monoclinic Y₂Ir₂Si (C2/c); DFT (r2SCAN); volume of the conventional unit cell (20 atoms): 394.6 Å³
Y3Ga5O12 (Ia-3d); hybrid DFT (HSE06); unit-cell volume: 1851 Å³; number of formula units Z: 8; volume per atom: 11.57 Å³
tetragonal tantalum phosphide (TaP) (I4₁md); DFT (r2SCAN); unit cell volume (8 atoms): 126.0 Å³
KHg2InO4 (P2/m); DFT (r2SCAN); unit cell volume: 143.4 Å³; number of formula units Z: 1
cubic Fr₂KScCl₆ (Fm-3m); hybrid DFT (HSE06); conventional cell volume (40 atoms): 1351 Å³
orthorhombic CsMgAgS₂ (Cmme); DFT (PBEsol); unit cell volume: 529.0 Å³; number of atoms in the cell: 20
Pt3Ir2Al (Cmmm); SG4; cell volume (Z = 4): 345.9 Å³
tetragonal uranium tetraboride (UB₄) (P4/mbm); PBE0; unit cell volume: 201.8 Å³; number of formula units Z: 4